V2Fe3Pt3 [#21] by DFT-PBEsol (remark: doubtful) => density 13.67 g/cm³, mean distance to the nearest neighbour 2.568 Å, lattice constant a 5.275 Å, lattice constant b 7.452 Å, lattice constant c 5.281 Å, mean distance from Pt to its 12 nearest neighbours 2.645 Å
Sr2ScTiO6 [C2/m] by DFT-r2SCAN => density 4.73 g/cm³
AgTiIO6 [#149] by DFT-r2SCAN => density 5.31 g/cm³, energy above competing phases 54 meV/atom, cohesive energy 4.11 eV/atom
amorphous Si57Sr24Al19 oxide by r2SCAN+rVV10 (remark: a learned potential made the glass) => density 2.97 g/cm³
AgHgO2 [#14] by r2SCAN+rVV10 => density 9.62 g/cm³, energy above competing phases 19 meV/atom, cohesive energy 2.70 eV/atom, states at Fermi level 0.22 per eV per atom
CsNa2SrPt6B2 [#191] by DFT-r2SCAN => density 10.83 g/cm³, cohesive energy 4.78 eV/atom, states at Fermi level 0.28 per eV per atom
Ra2CdO3 [#44] by r2SCAN+rVV10 => density 8.41 g/cm³, energy above competing phases 50 meV/atom, cohesive energy 4.33 eV/atom